[r2SCAN shifted to the HSE06 gap] SrCaCdF6 [#163]: onset of direct absorption at 1 per μm = 7.68 eV, theoretical onset above band gap = 0.51 eV, onset of direct absorption at 10 per μm = 8.23 eV, direct absorption at 589 nm = 0.00 per μm, efficiency of an ideal solar cell 0.5 μm thick by direct absorption = 0.0 %
[r2SCAN+rVV10 shifted to the HSE06 gap] C8H18O4S4 [#15]: onset of direct absorption at 1 per μm = 5.24 eV, theoretical onset above band gap = 0.03 eV, onset of direct absorption at 10 per μm = 5.26 eV, direct absorption at 589 nm = 0.00 per μm, efficiency of an ideal solar cell 0.5 μm thick by direct absorption = 0.0 %
[r2SCAN+rVV10 shifted to the HSE06 gap] NaPbScCl6 [P-31c]: onset of direct absorption at 1 per μm = 5.02 eV, theoretical onset above band gap = 0.04 eV, onset of direct absorption at 10 per μm = 5.03 eV, direct absorption at 589 nm = 0.00 per μm, efficiency of an ideal solar cell 0.5 μm thick by direct absorption = 0.0 %
[r2SCAN+rVV10 shifted to the HSE06 gap] K2BaI4 [#12]: onset of direct absorption at 1 per μm = 4.82 eV, theoretical onset above band gap = 0.32 eV, onset of direct absorption at 10 per μm = 5.42 eV, direct absorption at 589 nm = 0.00 per μm, efficiency of an ideal solar cell 0.5 μm thick by direct absorption = 0.0 %
[r2SCAN+rVV10 shifted to the HSE06 gap] C6H6CuN5 [#59]: onset of direct absorption at 1 per μm = 5.04 eV, theoretical onset above band gap = 0.22 eV, onset of direct absorption at 10 per μm = 5.15 eV, direct absorption at 589 nm = 0.00 per μm, efficiency of an ideal solar cell 0.5 μm thick by direct absorption = 0.0 %
[r2SCAN shifted to the HSE06 gap] EuGaTeO6 [#149]: onset of direct absorption at 1 per μm = 3.32 eV, theoretical onset above band gap = 0.06 eV, onset of direct absorption at 10 per μm = 3.37 eV, direct absorption at 589 nm = 0.00 per μm, efficiency of an ideal solar cell 0.5 μm thick by direct absorption = 2.1 %
[r2SCAN+U shifted to the HSE06 gap] RbBaVF6 [#156]: onset of direct absorption at 1 per μm = 7.11 eV, theoretical onset above band gap = 3.44 eV, onset of direct absorption at 10 per μm = 7.64 eV, direct absorption at 589 nm = 0.00 per μm, efficiency of an ideal solar cell 0.5 μm thick by direct absorption = 0.1 %
[r2SCAN shifted to the HSE06 gap] Zn2SnF6 [P-31m]: onset of direct absorption at 1 per μm = 4.93 eV, theoretical onset above band gap = 0.45 eV, onset of direct absorption at 10 per μm = 5.27 eV, direct absorption at 589 nm = 0.00 per μm, efficiency of an ideal solar cell 0.5 μm thick by direct absorption = 0.0 %
[r2SCAN shifted to the HSE06 gap] Li3Tl(NO3)4 [R32]: onset of direct absorption at 1 per μm = 4.51 eV, theoretical onset above band gap = 0.04 eV, onset of direct absorption at 10 per μm = 4.51 eV, direct absorption at 589 nm = 0.00 per μm, efficiency of an ideal solar cell 0.5 μm thick by direct absorption = 0.0 %
[r2SCAN+U shifted to the HSE06 gap] CrPaZrO6 [P-31c]: onset of direct absorption at 1 per μm = 3.92 eV, theoretical onset above band gap = 0.39 eV, onset of direct absorption at 10 per μm = 4.73 eV, direct absorption at 589 nm = 0.00 per μm, efficiency of an ideal solar cell 0.5 μm thick by direct absorption = 0.2 %
[r2SCAN shifted to the HSE06 gap] SrPdTeO6 [#149]: onset of direct absorption at 1 per μm = 3.58 eV, theoretical onset above band gap = 0.15 eV, onset of direct absorption at 10 per μm = 3.77 eV, direct absorption at 589 nm = 0.00 per μm, efficiency of an ideal solar cell 0.5 μm thick by direct absorption = 1.1 %
[r2SCAN+rVV10 shifted to the HSE06 gap] KCdNpCl6 [#163]: onset of direct absorption at 1 per μm = 3.53 eV, theoretical onset above band gap = 0.11 eV, onset of direct absorption at 10 per μm = 4.25 eV, direct absorption at 589 nm = 0.00 per μm, efficiency of an ideal solar cell 0.5 μm thick by direct absorption = 0.8 %
[r2SCAN+rVV10 shifted to the HSE06 gap] C10H10BrF6N2P [#14]: onset of direct absorption at 1 per μm = 4.87 eV, theoretical onset above band gap = 0.00 eV, onset of direct absorption at 10 per μm = 5.00 eV, direct absorption at 589 nm = 0.00 per μm, efficiency of an ideal solar cell 0.5 μm thick by direct absorption = 0.0 %
[r2SCAN+rVV10 shifted to the HSE06 gap] Ca4Te3Br2 [C2/m]: onset of direct absorption at 1 per μm = 3.41 eV, theoretical onset above band gap = 0.44 eV, onset of direct absorption at 10 per μm = 3.74 eV, direct absorption at 589 nm = 0.00 per μm, efficiency of an ideal solar cell 0.5 μm thick by direct absorption = 1.5 %
[r2SCAN shifted to the HSE06 gap] BaNd2Ti3O10 [#63] (remark: 4f levels left out): onset of direct absorption at 1 per μm = 4.21 eV, theoretical onset above band gap = 0.68 eV, onset of direct absorption at 10 per μm = 4.88 eV, direct absorption at 589 nm = 0.00 per μm, efficiency of an ideal solar cell 0.5 μm thick by direct absorption = 0.1 %
[r2SCAN+rVV10 shifted to the HSE06 gap] MoO(AsF6)F3 [#14]: onset of direct absorption at 1 per μm = 6.03 eV, theoretical onset above band gap = 0.45 eV, onset of direct absorption at 10 per μm = 6.82 eV, direct absorption at 589 nm = 0.00 per μm, efficiency of an ideal solar cell 0.5 μm thick by direct absorption = 0.0 %
[r2SCAN shifted to the HSE06 gap] Ba3Gd4O9 [R32]: onset of direct absorption at 1 per μm = 4.75 eV, theoretical onset above band gap = 0.15 eV, onset of direct absorption at 10 per μm = 4.94 eV, direct absorption at 589 nm = 0.00 per μm, efficiency of an ideal solar cell 0.5 μm thick by direct absorption = 0.0 %
[r2SCAN shifted to the HSE06 gap] NaLaSiO4 [#62]: onset of direct absorption at 1 per μm = 6.41 eV, theoretical onset above band gap = 0.35 eV, onset of direct absorption at 10 per μm = 6.72 eV, direct absorption at 589 nm = 0.00 per μm, efficiency of an ideal solar cell 0.5 μm thick by direct absorption = 0.0 %
[r2SCAN+rVV10 shifted to the HSE06 gap] MgGa2H2F6 [#164]: onset of direct absorption at 1 per μm = 7.81 eV, theoretical onset above band gap = 0.18 eV, onset of direct absorption at 10 per μm = 8.46 eV, direct absorption at 589 nm = 0.00 per μm, efficiency of an ideal solar cell 0.5 μm thick by direct absorption = 0.0 %
[r2SCAN+U shifted to the HSE06 gap] V3O3(PO4) [#160]: onset of direct absorption at 1 per μm = 2.98 eV, theoretical onset above band gap = 0.18 eV, onset of direct absorption at 10 per μm = 3.20 eV, direct absorption at 589 nm = 0.00 per μm, efficiency of an ideal solar cell 0.5 μm thick by direct absorption = 4.5 %
[r2SCAN shifted to the HSE06 gap] CdSeF6 [#148]: onset of direct absorption at 1 per μm = 5.28 eV, theoretical onset above band gap = 0.46 eV, onset of direct absorption at 10 per μm = 5.31 eV, direct absorption at 589 nm = 0.00 per μm, efficiency of an ideal solar cell 0.5 μm thick by direct absorption = 0.0 %
[r2SCAN shifted to the HSE06 gap] SrMg2(AsO4)2 [#2]: onset of direct absorption at 1 per μm = 5.79 eV, theoretical onset above band gap = 0.13 eV, onset of direct absorption at 10 per μm = 6.77 eV, direct absorption at 589 nm = 0.00 per μm, efficiency of an ideal solar cell 0.5 μm thick by direct absorption = 0.0 %